orthorhombic NiGe (Pnma) | r2SCAN | r2SCAN square-wire resistivity ρ (w = 8 nm, T = 300 K, any SOC correction included) 20.5 micro-ohm cm | Drude momentum relaxation time of electrons at 300 K in r2SCAN, with any spin-orbit coupling correction included 17.0 fs | phonon-limited resistivity at 77 K from the Ziman formula (r2SCAN, including any spin-orbit correction) 1.61 micro-ohm cm | plasma frequency (r2SCAN, with any SOC correction) 5.12 eV | temperature coefficient of the phonon-limited resistivity at 300 K (r2SCAN, with any spin-orbit correction) 0.366 % per K | ρ_max/ρ_min over crystal directions 1.25